{"compound": "CsSc(SeO3)2", "space_group": "Pnma", "method": "r²SCAN", "absolute value of eQV_zz/h at the scandium nucleus [MHz]": 5.50, "position of the highest-frequency peak in the scandium NQR spectrum [MHz]": 1.13}
{"compound": "CaAgMgSi2", "space_group": "I-4m2", "system": "on the lattice of CaAgZnSi2", "method": "SCAN", "N(E) within ~0.2 eV of EF [states/eV per atom]": 0.183}
{"compound": "Cu2CdGeTe2Se2", "space_group": "C2, #5", "system": "Al_i center", "method": "a hydrogen-like model (on r²SCAN+rVV10's band mass)", "remark": "a hydrogen-like estimate", "donor ionization energy [eV]": 0.01, "deepest defect transition level, from the nearer of the VBM and CBM [eV]": 0.01}
{"compound": "V5Si3(110)/TbVO4(100) junction", "method": "r²SCAN+rVV10", "shortest interatomic distance across the interface [Å]": 1.90, "interfacial dipole shift [eV]": -0.39}
{"compound": "chalcopyrite Ga2AsP", "system": "at 300 K", "method": "r²SCAN", "upper cut-off frequency enclosing 50% of the integrated spectral thermal conductivity κ(ω) [cm⁻¹]": 54, "upper cut-off frequency enclosing 90% of the integrated spectral thermal conductivity κ(ω) [cm⁻¹]": 118}
{"compound": "Sc6TeO12", "space_group": "R-3, #148", "method": "GGA-PBEsol", "ΔEf [eV atom⁻¹]": -3.18}
{"compound": "Ti3MoC3", "space_group": "Cmcm, #63", "method": "r²SCAN", "ε″ (interband, 0.5 eV)": 59, "ε″ (interband, 0.75 eV)": 44, "ε″ (interband, 1 eV)": 31, "ε″ (interband, 1.25 eV)": 29, "ε″ (interband, 1.5 eV)": 23, "ε″ (interband, 2 eV)": 19}
{"compound": "LaCu3Ga2", "space_group": "P6_3/mmc, #194", "method": "r²SCAN", "bare intraband plasma frequency ħω_p [eV]": 4.98, "unscreened plasma energy (minimum over polarisation directions) [eV]": 4.52, "position of the lowest plasmon resonance [eV]": 13.17, "Q_LSP (−ε′/ε″) at 633 nm": 0.22, "opaque-surface solar absorptance α_sol [%]": 38, "daylight transmittance of a 10 nm film [%]": 29}